FeLi4NbO12Te2 (P1) by r2SCAN+U -> field gradient Vzz (Fe) 1.78 ×10²¹ V/m², field gradient's asymmetry (Fe) 0.31, field gradient Vzz (Nb) -2.20 ×10²¹ V/m², field gradient's asymmetry (Nb) 0.61, quadrupole coupling size (Nb) 17.1 MHz, highest NQR line (Nb) 2.75 MHz
Zr substituting for Co at the CoSi2(001)/Si(001) interface with a half monolayer of Co, 1.69×10¹⁴ per cm² by HSE06 (remark: another sort of site lies lower; a lone dopant may differ; an idealized interface; the same calculation in r2SCAN failed its lab check) -> shift of the electron barrier (doped less clean) -0.57 eV
SiSn (P63mc), at 2 GPa by LDA -> volume 25.1 Å³ per atom
Ga2O9V4 (C2/c) by r2SCAN+U -> formation energy -2.38 eV per atom